DFT results

compound & symmetry & case & method & theoretical band gap [eV] \\
\hline
Os4Sr2GeP3 & Amm2, #38 & pressurized to 12 GPa & rSCAN & 0.0 \\